| Compound | Symmetry | Theory | Result |
|---|---|---|---|
| PtRu₂Sc₃ | P3̄m1 | r2SCAN | energy above hull 0.0 meV/atom; cohesive energy 5.96 eV/atom; states at Fermi level 0.42 per eV per atom; unenhanced Sommerfeld coefficient 5.94 mJ/(mol K²); density 8.87 g/cm³; formation energy with spin-orbit coupling -0.895 eV/atom |
| Ga₃Zn₈Ba₃ | C2/m | r2SCAN | energy above hull 91 meV/atom; cohesive energy 2.15 eV/atom; states at Fermi level 0.39 per eV per atom; unenhanced Sommerfeld coefficient 12.9 mJ/(mol K²); density 6.02 g/cm³ |
| Ta₅Ti | Cmmm | r2SCAN | energy above hull 44 meV/atom; cohesive energy 7.37 eV/atom; states at Fermi level 1.30 per eV per atom; unenhanced Sommerfeld coefficient 18.42 mJ/(mol K²); density 14.72 g/cm³; formation energy with spin-orbit coupling 0.032 eV/atom |
| Pd₂MgLaSi₂ | P3̄m1 | r2SCAN | energy above hull 37 meV/atom; cohesive energy 4.68 eV/atom; states at Fermi level 0.48 per eV per atom; unenhanced Sommerfeld coefficient 6.84 mJ/(mol K²); density 6.37 g/cm³ |
| AuHf₂ScN | P4/mmm | r2SCAN | energy above hull 54 meV/atom; cohesive energy 6.13 eV/atom; states at Fermi level 0.32 per eV per atom; unenhanced Sommerfeld coefficient 3.80 mJ/(mol K²); density 12.15 g/cm³; formation energy with spin-orbit coupling -1.158 eV/atom |
| FeMgYLa₂ | P4/mmm | r2SCAN | energy above hull 195 meV/atom; cohesive energy 3.54 eV/atom; states at Fermi level 1.10 per eV per atom; unenhanced Sommerfeld coefficient 13.00 mJ/(mol K²); density 5.01 g/cm³ |
| SnTi₂ZrC | P4/mmm | r2SCAN | energy above hull 97 meV/atom; cohesive energy 5.85 eV/atom; states at Fermi level 0.36 per eV per atom; unenhanced Sommerfeld coefficient 4.25 mJ/(mol K²); density 6.38 g/cm³; formation energy with spin-orbit coupling -0.662 eV/atom |
| La7Pd2Ag2 | Imm2 | r2SCAN | energy above hull 41 meV/atom; cohesive energy 4.15 eV/atom; states at Fermi level 0.88 per eV per atom; unenhanced Sommerfeld coefficient 22.9 mJ/(mol K²); density 6.84 g/cm³ |
| FeMnTi₄ | P4/mmm | r2SCAN | energy above hull 40 meV/atom; cohesive energy 4.52 eV/atom; states at Fermi level 0.44 per eV per atom; unenhanced Sommerfeld coefficient 6.24 mJ/(mol K²); density 5.66 g/cm³ |
| Sc4Ag3Au2 | P-3m1 | r2SCAN | energy above hull 79 meV/atom; cohesive energy 3.98 eV/atom; states at Fermi level 0.75 per eV per atom; unenhanced Sommerfeld coefficient 15.93 mJ/(mol K²); density 8.50 g/cm³; formation energy with spin-orbit coupling -0.495 eV/atom |
| Ni₄Zr₃Ge₂ | P6̄2m | r2SCAN | energy above hull 68 meV/atom; cohesive energy 5.48 eV/atom; states at Fermi level 0.77 per eV per atom; unenhanced Sommerfeld coefficient 16.29 mJ/(mol K²); density 7.94 g/cm³ |
| CoHgF₂ | R3̄m | r2SCAN+U+rVV10 | energy above hull 144 meV/atom; states at Fermi level 0.11 per eV per atom; unenhanced Sommerfeld coefficient 1.04 mJ/(mol K²); density 7.08 g/cm³; formation energy with spin-orbit coupling -1.601 eV/atom |
| Ta3VMoSe10 | R3m | r2SCAN+rVV10 | energy above hull 26 meV/atom; cohesive energy 5.07 eV/atom; states at Fermi level 0.32 per eV per atom; unenhanced Sommerfeld coefficient 11.2 mJ/(mol K²); density 7.58 g/cm³; formation energy with spin-orbit coupling -0.870 eV/atom |
| AuSc₄S₂ | Cmcm | r2SCAN | energy above hull 12 meV/atom; cohesive energy 5.14 eV/atom; states at Fermi level 0.43 per eV per atom; unenhanced Sommerfeld coefficient 7.14 mJ/(mol K²); density 5.30 g/cm³; formation energy with spin-orbit coupling -1.522 eV/atom |
| PdZrMgSc | P4mm | r2SCAN | energy above hull 81 meV/atom; cohesive energy 4.27 eV/atom; states at Fermi level 0.94 per eV per atom; unenhanced Sommerfeld coefficient 8.88 mJ/(mol K²); density 5.58 g/cm³ |
| RhCu₂Br₆ | C2/m | r2SCAN+rVV10 | energy above hull 25 meV/atom; cohesive energy 3.01 eV/atom; states at Fermi level 0.55 per eV per atom; unenhanced Sommerfeld coefficient 11.70 mJ/(mol K²); density 5.49 g/cm³ |
| Ca2LaCu2Al7 | R-3m | r2SCAN | energy above hull 7 meV/atom; cohesive energy 3.84 eV/atom; states at Fermi level 0.38 per eV per atom; unenhanced Sommerfeld coefficient 10.7 mJ/(mol K²); density 3.83 g/cm³ |
| WNb₂Sc₃C₆ | C2/m | r2SCAN | energy above hull 0.0 meV/atom; cohesive energy 7.22 eV/atom; states at Fermi level 0.20 per eV per atom; unenhanced Sommerfeld coefficient 5.6 mJ/(mol K²); density 6.92 g/cm³; formation energy with spin-orbit coupling -0.664 eV/atom |
| Heusler Ni₂MgSb | - | r2SCAN | energy above hull 127 meV/atom; cohesive energy 3.59 eV/atom; states at Fermi level 0.39 per eV per atom; unenhanced Sommerfeld coefficient 3.68 mJ/(mol K²); density 7.67 g/cm³; formation energy with spin-orbit coupling -0.198 eV/atom |
| Ga₈AuY₂ | P4/mmm | r2SCAN | energy above hull 82 meV/atom; cohesive energy 3.54 eV/atom; states at Fermi level 0.34 per eV per atom; unenhanced Sommerfeld coefficient 8.8 mJ/(mol K²); density 7.34 g/cm³; formation energy with spin-orbit coupling -0.422 eV/atom |
| Y4GaPS2 | P2/m | r2SCAN | energy above hull 58 meV/atom; cohesive energy 5.36 eV/atom; states at Fermi level 0.20 per eV per atom; unenhanced Sommerfeld coefficient 3.84 mJ/(mol K²); density 4.73 g/cm³ |
| RuMnCrSi | F4̄3m | r2SCAN | energy above hull 0.0 meV/atom; cohesive energy 4.83 eV/atom; states at Fermi level 0.53 per eV per atom; unenhanced Sommerfeld coefficient 4.96 mJ/(mol K²); density 7.66 g/cm³ |
| YMnIrGe2 | I-4m2 | r2SCAN | energy above hull 0.0 meV/atom; cohesive energy 5.21 eV/atom; states at Fermi level 0.33 per eV per atom; unenhanced Sommerfeld coefficient 3.90 mJ/(mol K²); density 9.14 g/cm³; formation energy with spin-orbit coupling -0.758 eV/atom |
| Ru₂ZrSc | Fm3̄m | r2SCAN | energy above hull 0.0 meV/atom; cohesive energy 6.28 eV/atom; states at Fermi level 0.39 per eV per atom; unenhanced Sommerfeld coefficient 3.72 mJ/(mol K²); density 8.39 g/cm³ |
| RhCaAsF | P4/nmm | r2SCAN | energy above hull 2 meV/atom; cohesive energy 4.96 eV/atom; states at Fermi level 0.45 per eV per atom; unenhanced Sommerfeld coefficient 4.20 mJ/(mol K²); density 5.95 g/cm³ |
| MnWZr | Imma | r2SCAN | energy above hull 72 meV/atom; cohesive energy 5.71 eV/atom; states at Fermi level 0.52 per eV per atom; unenhanced Sommerfeld coefficient 3.66 mJ/(mol K²); density 10.81 g/cm³; formation energy with spin-orbit coupling -0.075 eV/atom |
| Fe₅Ge₂ | C2/m | r2SCAN | energy above hull 59 meV/atom; cohesive energy 4.45 eV/atom; states at Fermi level 0.52 per eV per atom; unenhanced Sommerfeld coefficient 8.54 mJ/(mol K²); density 8.06 g/cm³ |
| ZnRh₂W | P4/mmm | r2SCAN | energy above hull 4 meV/atom; cohesive energy 5.43 eV/atom; states at Fermi level 0.49 per eV per atom; unenhanced Sommerfeld coefficient 4.64 mJ/(mol K²); density 13.5 g/cm³; formation energy with spin-orbit coupling -0.338 eV/atom |
| ordered La₃Sn₀.₅Ge₀.₅ | P4/mmm | r2SCAN | energy above hull 82 meV/atom; cohesive energy 4.34 eV/atom; states at Fermi level 1.34 per eV per atom; unenhanced Sommerfeld coefficient 12.60 mJ/(mol K²); density 6.94 g/cm³; formation energy with spin-orbit coupling -0.496 eV/atom |
| Zn₂Ni₁₅Zr₂ | R3̄m | r2SCAN | energy above hull 67 meV/atom; cohesive energy 4.61 eV/atom; states at Fermi level 0.82 per eV per atom; unenhanced Sommerfeld coefficient 36.5 mJ/(mol K²); density 8.70 g/cm³ |
| Co₆TiZr₅ | C2/m | r2SCAN | energy above hull 70 meV/atom; cohesive energy 5.39 eV/atom; states at Fermi level 0.49 per eV per atom; unenhanced Sommerfeld coefficient 13.8 mJ/(mol K²); density 7.52 g/cm³ |
| Pt₃Ni₂Ge | Cmmm | r2SCAN | energy above hull 85 meV/atom; cohesive energy 5.22 eV/atom; states at Fermi level 0.69 per eV per atom; unenhanced Sommerfeld coefficient 9.78 mJ/(mol K²); density 15.63 g/cm³; formation energy with spin-orbit coupling -0.163 eV/atom |